PbBeF4 (I-4) / r2SCAN+rVV10 / ρ 6.92 g/cm^3 / energy of cohesion 4.80 eV/atom